Formula & Space group & System & observed & Method & Remark & Result \\
\hline
hafnium germanate & I4$_{1}$/a & Ge$_\text{Hf}$ center & - & DD-RSH-CAM & - & transition level above valence band (+4/+2) 1.92 eV; transition level below conduction band (+4/+2) 5.71 eV; transition level above valence band (+2/0) 2.01 eV; transition level below conduction band (+2/0) 5.62 eV; transition level above valence band (0/-2) 4.48 eV; transition level below conduction band (0/-2) 3.15 eV \\
rock salt yttrium nitride & - & S$_\text{N}$ center & - & r2SCAN with HSE06 band edges & further charges may be stable & transition level above valence band (+1/0) 1.10 eV; transition level below conduction band (+1/0) 0.00 eV \\
diamond (carbon) & - & (Sn$_\text{C}$–N$_\text{C}$) defect complex & - & DFT-HSE06 & - & transition level above valence band (+1/0) 3.50 eV; transition level below conduction band (+1/0) 1.81 eV; transition level above valence band (0/-1) 3.82 eV; transition level below conduction band (0/-1) 1.48 eV \\
Zn$_{4}$SeS$_{3}$ & P$\bar{4}$3m & H$_\text{i}$ center & - & DD-RSH-CAM & - & transition level above valence band (+1/-1) 2.35 eV; transition level below conduction band (+1/-1) 1.39 eV \\
Sn2O3 & R-3 & C on O's site & - & DFT-HSE06 & - & transition level above valence band (-1/-2) 1.44 eV; transition level below conduction band (-1/-2) 1.77 eV \\
Ba2NH & R-3m & C on N's site & - & DFT-HSE06 & further charges may be stable & transition level above valence band (+2/+1) 1.49 eV; transition level below conduction band (+2/+1) 0.50 eV; transition level above valence band (+1/-1) 1.60 eV; transition level below conduction band (+1/-1) 0.38 eV \\
monoclinic zirconia & - & (N$_\text{O}$–Ge$_\text{Zr}$) defect complex & - & DFT-HSE06 & - & transition level above valence band (-1/-3) 4.21 eV; transition level below conduction band (-1/-3) 1.00 eV \\
amorphous HfO2 & - & interstitial Ag, mean over sites & - & DFT-HSE06 & this method failed its lab check; a learned potential made the glass & transition level above valence band (+2/+1) 0.78 eV; transition level below conduction band (+2/+1) 4.84 eV; transition level above valence band (+1/0) 4.46 eV; transition level below conduction band (+1/0) 1.15 eV \\
potassium gallium hydride & Pnma & Ba$_\text{K}$ center & - & r2SCAN with HSE06 band edges & - & transition level above valence band (+1/-1) 4.93 eV; transition level below conduction band (+1/-1) 1.31 eV; transition level above valence band (-1/-3) 6.08 eV; transition level below conduction band (-1/-3) 0.16 eV \\
BeCdGe$_{2}$P$_{4}$ & I$\bar{4}$ & Be$_\text{Ge}$ center, 2b (0, 0, 0.5) & - & r2SCAN with HSE06 band edges & further charges may be stable & transition level above valence band (-1/-2) 0.43 eV; transition level below conduction band (-1/-2) 1.28 eV \\
clinopyroxene magnesium metagermanate & C2/c & Li$_\text{Mg}$ center, crystallographic site 4e, x/a = 0, y/b = 0.73, z/c = 0.25 & - & r2SCAN with HSE06 band edges & further charges may be stable & transition level above valence band (0/-1) 1.45 eV; transition level below conduction band (0/-1) 3.14 eV \\
CsOH·2H$_{2}$O & Pca2$_{1}$ & Li$_\text{i}$ center & - & DD-RSH-CAM & further charges may be stable & transition level above valence band (+1/0) 8.33 eV; transition level below conduction band (+1/0) 1.09 eV \\
Ga$_{7}$AlAs$_{8}$ & F$\bar{4}$3m & H$_\text{i}$ center & - & r2SCAN with HSE06 band edges & - & transition level above valence band (+1/-1) 0.79 eV; transition level below conduction band (+1/-1) 0.68 eV \\
Mg$_{2}$HgCdS$_{4}$ & I$\bar{4}$2m & Va$_\text{Mg}$ center & - & DFT-HSE06 & further charges may be stable & transition level above valence band (+4/+2) 0.23 eV; transition level below conduction band (+4/+2) 2.36 eV; transition level above valence band (+2/0) 1.03 eV; transition level below conduction band (+2/0) 1.55 eV; transition level above valence band (0/-2) 1.34 eV; transition level below conduction band (0/-2) 1.25 eV \\
3C-silicon carbide & - & Sc$_\text{Si}$ center & SiC (6H, P63mc): defect level above the valence band 0.24 eV (for Sc, acceptor, thermal ionisation) & DD-RSH-CAM & further charges may be stable & transition level above valence band (0/-1) 0.78 eV; transition level below conduction band (0/-1) 1.67 eV \\
bixbyite indium oxide & Ia$\bar{3}$ & Br$_\text{O}$ center & - & DD-RSH-CAM & further charges may be stable & transition level above valence band (+1/0) 3.67 eV; transition level below conduction band (+1/0) 0.03 eV \\